DFT results

We ran r²SCAN+rVV10 on triclinic Cu₅TeS₄ (P-1) and found that its crystallographic density D_x is 5.29 g/cc, its energy relative to the most stable decomposition products is 12 meV/atom, its cohesive energy E_c is 3.78 eV per atom and its density of states at the Fermi level is 0.55 per eV per atom.
We ran r²SCAN+rVV10 on tetragonal RuMn₃La₄Si₄ (P-4m2) and found that its crystallographic density D_x is 6.03 g/cc, its energy relative to the most stable decomposition products is 23 meV/atom, its cohesive energy E_c is 5.09 eV per atom and its density of states at the Fermi level is 0.54 per eV per atom.
When amorphous Al46Si44Ti10 oxide is calculated with a learned potential, the dens. is 2.532 g/cc, the number density is 72.990 atoms/nm³ and the average cation coordination is 4.208.
When Sr4As2O (I4/mmm) is calculated with r²SCAN+rVV10, the crystallographic density D_x is 4.52 g/cc, the energy relative to the most stable decomposition products is -44 meV/atom and the cohesive energy E_c is 4.27 eV per atom.
We ran r2SCAN on η-carbide Mn₃Mo₃C and found that its crystallographic density D_x is 8.52 g/cc, its energy relative to the most stable decomposition products is 11 meV/atom, its cohesive energy E_c is 4.93 eV per atom and its density of states at the Fermi level is 0.52 per eV per atom.
We ran r²SCAN+rVV10 on trigonal NbTi₄S₅Se₅ (P3m1) and found that its crystallographic density D_x is 4.500 g/cc, its mean distance to the closest neighbouring atom is 2.481 Å, its lattice constant a is 3.463 Å, its lattice constant c is 29.82 Å and its mean bond length between the Nb site and its 6 nearest neighbours is 2.544 Å.
When cubic In₂SiCl₆ (Fm-3m) is calculated with r²SCAN+rVV10, the crystallographic density D_x is 3.57 g/cc, the energy relative to the most stable decomposition products is 87 meV/atom and the cohesive energy E_c is 3.21 eV per atom.
When orthorhombic K₃SbS₄ is calculated with r²SCAN+rVV10, the crystallographic density D_x is 2.69 g/cc, the energy relative to the most stable decomposition products is -42 meV/atom and the cohesive energy E_c is 3.31 eV per atom.
When orthorhombic GaNi₉Y₂ (Cmmm) is calculated with r2SCAN, the crystallographic density D_x is 7.95 g/cc, the energy relative to the most stable decomposition products is 4 meV/atom, the cohesive energy E_c is 4.79 eV per atom and the density of states at the Fermi level is 0.72 per eV per atom.
We ran r2SCAN on hexagonal Ni₄LaB (P6/mmm) and found that its crystallographic density D_x is 8.26 g/cc, its energy relative to the most stable decomposition products is -2 meV/atom, its cohesive energy E_c is 5.17 eV per atom and its density of states at the Fermi level is 0.40 per eV per atom.
When glassy Co₇₃Zr₁₅B₁₂ is calculated with r2SCAN (remark: a learned potential made the glass), the mass density ρ_m is 8.11 g/cc.
When tetragonal Y₃C₅ (P4/mmm) is calculated with r2SCAN, the crystallographic density D_x is 4.53 g/cc, the energy relative to the most stable decomposition products is 93 meV/atom, the cohesive energy E_c is 6.67 eV per atom and the density of states at the Fermi level is 0.19 per eV per atom.
When monoclinic VTi₂O₅ (C2/c) is calculated with r²SCAN+U, the crystallographic density D_x is 4.40 g/cc and the energy relative to the most stable decomposition products is 11 meV/atom.
We ran r2SCAN on tetragonal Sr₃GeO₅ (P4/ncc) and found that its crystallographic density D_x is 4.96 g/cc, its energy relative to the most stable decomposition products is 6 meV/atom and its cohesive energy E_c is 5.40 eV per atom.
When orthorhombic CSe₂ (Pbcn) is calculated with r²SCAN+D3(BJ), the crystallographic density D_x is 3.168 g/cc, the mean distance to the closest neighbouring atom is 1.691 Å, the lattice constant a is 6.106 Å, the b lattice parameter is 7.996 Å, the lattice constant c is 7.299 Å and the average distance from the Se site to its first coordination shell is 1.691 Å.
When tetragonal GaCu₅Te₄ (I-42m) is calculated with r²SCAN+rVV10, the crystallographic density D_x is 6.71 g/cc, the energy relative to the most stable decomposition products is 157 meV/atom, the cohesive energy E_c is 3.38 eV per atom and the density of states at the Fermi level is 0.15 per eV per atom.
We ran r2SCAN on glassy W₃₉Ca₃₁Zr₃₀ (remark: a learned potential made the glass) and found that its dens. is 7.199 g/cc, its mean number of nearest neighbours is 12.2, its mean bond length ⟨d⟩ is 3.261 Å and its ΔE_form is 0.370 eV per atom.
We ran r2SCAN on monoclinic Tm₃Ca₂As₃TeS (Cm) and found that its crystallographic density D_x is 6.44 g/cc and its energy relative to the most stable decomposition products is 112 meV/atom.
When Cu3Mo2O8(OH)2 (P-1) is calculated with r²SCAN+U, the crystallographic density D_x is 4.35 g/cc and the energy relative to the most stable decomposition products is -8 meV/atom. As measured, Cu3Mo2O8(OH)2 (lindgrenite, P21/c) has a density of 4.31 g/cm³ (single crystal, calculated from unit cell, X-ray).
When triclinic MnH₂I₄ (P-1) is calculated with r²SCAN+U+rVV10, the crystallographic density D_x is 4.48 g/cc and the DFT+SOC formation energy is -0.312 eV per atom.
We ran r²SCAN+rVV10 on rhombohedral SnGeO₃ (R-3) and found that its crystallographic density D_x is 5.44 g/cc, its energy relative to the most stable decomposition products is 22 meV/atom and its cohesive energy E_c is 4.94 eV per atom.
We ran r²SCAN+rVV10 on monoclinic Cd₂HgSe₃ (Cc) and found that its crystallographic density D_x is 6.41 g/cc, its energy relative to the most stable decomposition products is 12 meV/atom and its cohesive energy E_c is 2.47 eV per atom.
We ran r2SCAN on spinel Ti₂SiN₄ and found that its crystallographic density D_x is 4.30 g/cc, its energy relative to the most stable decomposition products is 162 meV/atom and its cohesive energy E_c is 6.14 eV per atom.
We ran r²SCAN+rVV10 on 36.1Bi₂O₃-32.7HfO₂-19PbO-12.2TiO₂ glass (mol%) (remark: a learned potential made the glass) and found that its dens. is 8.216 g/cc, its Young's modulus E is 55.935 GPa, its average cation CN is 5.278, its mean bond length ⟨d⟩ is 2.220 Å and its ΔE_form is -2.159 eV per atom.